First-principles data

compound, space group, method, result
BiPdS, P213, r²SCAN, colour CIELAB (L*) 74; colour CIELAB (a*) 0.00; colour CIELAB (b*) 4; colour CIELAB (C*) 4
LiSrBr3, C2/c, r²SCAN+rVV10 shifted to the HSE06 gap, onset of direct absorption at 1 per μm 5.74 eV; calculated onset above band gap 0.17 eV; onset of direct absorption at 10 per μm 6.46 eV; direct absorption at 589 nm 0.00 per μm; efficiency of an ideal solar cell 0.5 μm thick by direct absorption 0.0 %